formula, space group, method, result, experiment
tetragonal CaCe(AsO4)2, I-4m2, HSE06 hybrid DFT, calculated min. direct gap 3.38 eV; calculated band gap including spin-orbit coupling 3.20 eV, -
monoclinic Al4(PO4)3(OH)3, C2/c, HSE06 hybrid DFT, calculated min. direct gap 7.80 eV; calculated band gap including spin-orbit coupling 7.76 eV, -
MgFeVMo3O14, P21, r2SCAN+U, calculated min. direct gap 2.75 eV, -
TlVO3, Pbcm, HSE06 hybrid DFT, calculated min. direct gap 4.44 eV; mass per unit volume 5.73 g/cm3; formation energy with respect to competing phases -6 meV per atom, density = 6.09 g/cm³ (290 K)
rhombohedral Li5HF4, R-3m, HSE06 hybrid DFT, calculated min. direct gap 7.08 eV; calculated band gap including spin-orbit coupling 6.50 eV, -
monoclinic palladium diacetate (PdH6C4O4), P21/m, HSE06 hybrid DFT, calculated min. direct gap 2.54 eV; calculated band gap including spin-orbit coupling 2.54 eV, -
monoclinic aluminium antimonate (AlSbO4), C2/m, HSE06 hybrid DFT, calculated min. direct gap 4.30 eV; calculated band gap including spin-orbit coupling 4.20 eV, -
rhombohedral K2U3SnS8, R3m, r2SCAN+rVV10, calculated min. direct gap 0.38 eV; calculated band gap including spin-orbit coupling 0.31 eV, -